Formula & Space group & Method & Result \\
\hline
Au2Ca3SrSb2 & P-4m2 & SOGGA & unit cell volume 208.4 Å³; number of atoms in the cell 8 \\
ZnZr3N & Pm-3m & MS1 & conventional cell volume (Z = 1) 87.27 Å³ \\